* PtTeSe4 (C2/m): r2SCAN+rVV10 hole mass (along b) 0.27 m_e, hole mass (at 5° from a) 0.62 m_e, hole mass (at 5° from the normal to the ab plane) 2.0 m_e
* Hg2TeSe (R3m): r2SCAN+rVV10 bulk modulus 47 GPa